First-principles data

According to r²SCAN, PdAg2Zn6 in P-62m, #189 has a modulus of rigidity of 14.5 GPa, a Young modulus of 41.6 GPa, a ν of 0.43, a theoretical density of 8.79 g/cm³, a hydrostatic bulk modulus of 104 GPa and a universal anisotropy factor AU of 4.5.
At the r²SCAN level, La3Sn in Pm-3m, #221 shows a modulus of rigidity of 24.8 GPa, a Young modulus of 61.9 GPa, a ν of 0.25, a theoretical density of 6.92 g/cm³, a hydrostatic bulk modulus of 41.0 GPa and a universal anisotropy factor AU of 0.39.
According to r²SCAN, YTi4N6 in Cmcm, #63 has a modulus of rigidity of 159 GPa and a Young modulus of 391 GPa.
According to r²SCAN, HfNi4Zn in F-43m, #216 has a modulus of rigidity of 81.5 GPa, a Young modulus of 215 GPa, a ν of 0.32, a theoretical density of 10.6 g/cm³, a hydrostatic bulk modulus of 194 GPa and a universal anisotropy factor AU of 0.17.
According to r2SCAN+rVV10, ordered Sr2.5Ca0.5As2 in Immm, #71 has a modulus of rigidity of 16.6 GPa, a Young modulus of 43.2 GPa, a ν of 0.30, a theoretical density of 3.70 g/cm³, a hydrostatic bulk modulus of 36.0 GPa and a universal anisotropy factor AU of 0.89.
At the r²SCAN level, Hf2Ni2GaSb in I-42d, #122 shows a modulus of rigidity of 86.7 GPa, a Young modulus of 216 GPa, a ν of 0.25, a theoretical density of 10.4 g/cm³, a hydrostatic bulk modulus of 143 GPa and a universal anisotropy factor AU of 0.00.
At the r²SCAN level, Y6Si2PSe3 in C2/m, #12 shows a modulus of rigidity of 51.9 GPa, a Young modulus of 127 GPa, a ν of 0.22, a theoretical density of 4.86 g/cm³, a hydrostatic bulk modulus of 76.1 GPa and a universal anisotropy factor AU of 0.47.
At the r²SCAN level, orthorhombic GeS in Pnma shows a modulus of rigidity of 29 GPa and a Young modulus of 67 GPa.
According to r²SCAN, iron diantimonide (FeSb2) in Pnnm, #58 has a modulus of rigidity of 64 GPa and a Young modulus of 152 GPa.
According to r²SCAN, LaPdPt3B in P6/mmm, #191 has a modulus of rigidity of 68.0 GPa, a Young modulus of 181 GPa, a ν of 0.33, a theoretical density of 13.9 g/cm³, a hydrostatic bulk modulus of 175 GPa and a universal anisotropy factor AU of 0.38.
At the r²SCAN level, Ti6AgBi in Amm2 shows a modulus of rigidity of 38.9 GPa, a Young modulus of 104 GPa, a ν of 0.34, a theoretical density of 6.91 g/cm³, a hydrostatic bulk modulus of 106 GPa and a universal anisotropy factor AU of 0.41.
According to r²SCAN, InHfNbO6 in P-31c, #163 has a modulus of rigidity of 81.5 GPa, a Young modulus of 212 GPa, a ν of 0.30, a theoretical density of 7.22 g/cm³, a hydrostatic bulk modulus of 167 GPa and a universal anisotropy factor AU of 0.29.
At the r²SCAN level, cubic Laves phase HfCr2 shows a modulus of rigidity of 67.6 GPa, a Young modulus of 150 GPa, a ν of 0.11, a theoretical density of 9.96 g/cm³, a hydrostatic bulk modulus of 63.4 GPa and a universal anisotropy factor AU of 0.01. When HfCr2 (C14, P63/mmc) is measured, the density is 10.2 g/cm³.
At the r²SCAN level, LaYMo2Si2C in Cm, #8 shows a modulus of rigidity of 67.7 GPa, a Young modulus of 173 GPa, a ν of 0.28, a theoretical density of 6.24 g/cm³, a hydrostatic bulk modulus of 131 GPa and a universal anisotropy factor AU of 0.66.
According to r²SCAN, TiTaPt4Zn2 in P4/mmm, #123 has a modulus of rigidity of 67 GPa and a Young modulus of 182 GPa.
At the r²SCAN level, Sn2O in Imma, #74 shows a modulus of rigidity of 12 GPa and a Young modulus of 30 GPa.
At the r²SCAN level, ScMo2 in Fd-3m, #227 shows a modulus of rigidity of 53.1 GPa, a Young modulus of 144 GPa, a ν of 0.36, a theoretical density of 7.24 g/cm³, a hydrostatic bulk modulus of 168 GPa and a universal anisotropy factor AU of 0.11.
At the r²SCAN level, HfZr2Ni3PdAs4 in Pm, #6 shows a modulus of rigidity of 65.1 GPa, a Young modulus of 169 GPa, a ν of 0.30, a theoretical density of 8.63 g/cm³, a hydrostatic bulk modulus of 140 GPa and a universal anisotropy factor AU of 0.16.
At the r2SCAN+rVV10 level, C20H34N6NiO4 in P-1, #2 shows a modulus of rigidity of 8.2 GPa, a Young modulus of 21.1 GPa, a ν of 0.29, a theoretical density of 1.53 g/cm³, a hydrostatic bulk modulus of 14.3 GPa and a universal anisotropy factor AU of 4.1.
According to r²SCAN, SrMg4In15 in P4/mmm, #123 has a modulus of rigidity of 12.2 GPa, a Young modulus of 33.6 GPa, a ν of 0.37, a theoretical density of 6.33 g/cm³, a hydrostatic bulk modulus of 43.7 GPa and a universal anisotropy factor AU of 0.06.
According to r²SCAN, ZrRuIrGa in F-43m, #216 has a modulus of rigidity of 106 GPa, a Young modulus of 275 GPa, a ν of 0.29, a theoretical density of 12.2 g/cm³, a hydrostatic bulk modulus of 222 GPa and a universal anisotropy factor AU of 0.00.
According to r2SCAN+U, NaVO(AsO4) in P21/c, #14 has a modulus of rigidity of 49.8 GPa, a Young modulus of 126 GPa, a ν of 0.26, a theoretical density of 4.03 g/cm³, a hydrostatic bulk modulus of 83.8 GPa and a universal anisotropy factor AU of 0.67.
At the r2SCAN+rVV10 level, C16H10BrNO2 in P-1, #2 shows a modulus of rigidity of 5.3 GPa, a Young modulus of 13.7 GPa, a ν of 0.30, a theoretical density of 1.70 g/cm³, a hydrostatic bulk modulus of 10.2 GPa and a universal anisotropy factor AU of 3.4.
At the r²SCAN level, YCo2Zn10 in Fmmm, #69 shows a modulus of rigidity of 53.7 GPa, a Young modulus of 138 GPa, a ν of 0.28, a theoretical density of 7.57 g/cm³, a hydrostatic bulk modulus of 106 GPa and a universal anisotropy factor AU of 0.43.